ZrPo (space group P6₃/mmc, #194) by r2SCAN => DOS at the Fermi level (SOC included) 0.33 per eV per atom
ordered In₀.₅Ga₄.₅Sn (space group P4/mmm, #123) by r2SCAN => DOS at the Fermi level (SOC included) 0.36 per eV per atom
Ca₃Pt₈In (space group R3m, #160) by r2SCAN => DOS at the Fermi level (SOC included) 0.45 per eV per atom
MgHfZnGa (space group Pmmm, #47) by r2SCAN => DOS at the Fermi level (SOC included) 0.30 per eV per atom
As₈Te₃ (space group R3̄m, #166) by r2SCAN+rVV10 => DOS at the Fermi level (SOC included) 0.07 per eV per atom
Ca₂CoRh₂Ir₂B₄ (space group Fmmm, #69) by r2SCAN => DOS at the Fermi level (SOC included) 0.42 per eV per atom, cohesive energy per atom with spin-orbit coupling (SOC) 5.75 eV/atom
Y₇AuS₅ (space group Cmcm, #63) by r2SCAN => DOS at the Fermi level (SOC included) 0.50 per eV per atom
WMoRuIr (space group Pmmm, #47) by r2SCAN => DOS at the Fermi level (SOC included) 0.75 per eV per atom
V₆CrPt (space group Amm2, #38) by r2SCAN => DOS at the Fermi level (SOC included) 0.71 per eV per atom, cohesive energy per atom with spin-orbit coupling (SOC) 4.76 eV/atom
Sc₄Pt₃In (space group P4/mmm, #123) by r2SCAN => DOS at the Fermi level (SOC included) 0.52 per eV per atom
Y₆PtAs₂S₃ (space group C2/m, #12) by r2SCAN => DOS at the Fermi level (SOC included) 0.52 per eV per atom
ThRu₂Si₂ (space group I4/mmm, #139) by r2SCAN => DOS at the Fermi level (SOC included) 0.46 per eV per atom
MgTaZn₂ (space group P4/mmm, #123) by r2SCAN => DOS at the Fermi level (SOC included) 0.29 per eV per atom, cohesive energy per atom with spin-orbit coupling (SOC) 3.08 eV/atom
HfMnGa₅ (space group P4/mmm, #123) by r2SCAN => DOS at the Fermi level (SOC included) 0.27 per eV per atom
BiInS₂ (space group P3m1, #156) by r2SCAN+rVV10 => DOS at the Fermi level (SOC included) 0.17 per eV per atom
Pd₁₄PtZn (space group Amm2, #38) by r2SCAN => DOS at the Fermi level (SOC included) 1.26 per eV per atom
TiPd₅Pt₆ (space group Immm, #71) by r2SCAN => DOS at the Fermi level (SOC included) 1.18 per eV per atom
Sb(SeO₃)₂ (space group R3, #146) by r2SCAN+rVV10 => DOS at the Fermi level (SOC included) 0.24 per eV per atom
Gd₃Pd₆Sb₅ (space group Pmmn, #59) by r2SCAN => DOS at the Fermi level (SOC included) 0.41 per eV per atom
Sc₆GeAs₂Te₃ (space group C2/m, #12) by r2SCAN => DOS at the Fermi level (SOC included) 0.40 per eV per atom
Ta₅Cr (space group C2/m, #12) by r2SCAN => DOS at the Fermi level (SOC included) 1.12 per eV per atom, cohesive energy per atom with spin-orbit coupling (SOC) 6.78 eV/atom
Ba₆PtAu₂O (space group P2₁/c, #14) by r2SCAN => DOS at the Fermi level (SOC included) 0.58 per eV per atom
HfZr₂FeRh₂Al₃ (space group Amm2, #38) by r2SCAN => DOS at the Fermi level (SOC included) 0.51 per eV per atom, cohesive energy per atom with spin-orbit coupling (SOC) 5.49 eV/atom
FeSi-type ReSi by r2SCAN => DOS at the Fermi level (SOC included) 0.69 per eV per atom
Ca₂CuAu₃Zn₄ (space group P4̄m2, #115) by r2SCAN => DOS at the Fermi level (SOC included) 0.38 per eV per atom
Sr₂Pd₃Sn₄Bi (space group P4̄m2, #115) by r2SCAN => DOS at the Fermi level (SOC included) 0.37 per eV per atom
LaHfPd₂ (space group P4/mmm, #123) by r2SCAN => DOS at the Fermi level (SOC included) 0.72 per eV per atom
Ta2VMo (space group Fm-3m) by r2SCAN => DOS at the Fermi level (SOC included) 0.76 per eV per atom
RhPt4Cu4 (space group I4/mmm) by r2SCAN => DOS at the Fermi level (SOC included) 0.75 per eV per atom, cohesive energy per atom with spin-orbit coupling (SOC) 4.67 eV/atom
Ca₂PdPt₄Sn₃ (space group P4̄m2, #115) by r2SCAN => DOS at the Fermi level (SOC included) 0.37 per eV per atom
MnRh₅Pt₂ (space group I4/mmm, #139) by r2SCAN => DOS at the Fermi level (SOC included) 1.16 per eV per atom, cohesive energy per atom with spin-orbit coupling (SOC) 5.11 eV/atom
Pd₄Sb (space group I4/m, #87) by r2SCAN => DOS at the Fermi level (SOC included) 0.47 per eV per atom